Computed values

According to rev-vdW-DF2, Ge2ZnO2Cl2 (C2/m) has an atomic volume of 17.6 Å³/atom.

At the PBEsol level, TaTiVO6 (P42nm) shows an atomic volume of 10.7 Å³/atom.

At the PBEsol level, GaTa4Ge (I422) shows an atomic volume of 16.5 Å³/atom.

At the r2SCAN+D3(BJ) level, Ti2HfSe6 (P-31m) (P-31m configuration, 67% heteroatomic pairs) shows an atomic volume of 22.9 Å³/atom.